First-principles data

Q: What does optB86b-vdW give for HfNi2Si2 in I4/mmm, tetragonal?
A: The cell volume (Z = 2) is 134.7 Å³.

Task: estimate the GGA-PBEsol result for ε-HfH2 in I4/mmm, tetragonal.
Answer: cell volume 50.96 Å³ and number of formula units Z 2

Task: estimate the MACE-MPA-0 (machine-learned potential) result for BaBi in P63/mmc.
Answer: cell volume (Z = 2) 184.7 Å³

Task: estimate the GGA-PBEsol result for Ba2AuN in R3m.
Answer: cell volume (hexagonal axes) 320.5 Å³ and number of formula units Z 3

Task: estimate the r2SCAN+rVV10 result for ordered GeSe0.5S0.5 in P-1, triclinic.
Answer: cell volume 358.7 Å³ and number of atoms in the cell 16

Q: What does GGA-PBE give for GdNi2Ge2 in I4/mmm, tetragonal?
A: The cell volume (10 atoms) is 165.3 Å³ and the volume per atom is 16.53 Å³.

Task: estimate the r2SCAN+rVV10 result for Ba3BiN in P63/mmc, hexagonal.
Answer: cell volume 334.9 Å³ and number of formula units Z 2

Q: What does GGA-PBEsol give for Al3CuNi2 in Imma, orthorhombic?
A: The cell volume is 336.5 Å³, the number of atoms in the cell is 24 and the volume per atom is 14.02 Å³.

Task: estimate the r²SCAN result for half-Heusler VNiAs.
Answer: cell volume 174.5 Å³, number of formula units Z 4 and volume per atom 14.54 Å³

Q: What does r2SCAN+rVV10 give for PbMn2O3(CO3) in R3, rhombohedral?
A: The cell volume (hexagonal axes, Z = 6) is 702.0 Å³.

Task: estimate the AM05 result for La2AgAu in R-3m.
Answer: cell volume (hexagonal axes) 351.3 Å³ and number of formula units Z 3

Q: What does r²SCAN give for SrNi2Ge2 in I4/mmm, tetragonal?
A: The cell volume is 178.4 Å³ and the number of formula units Z is 2.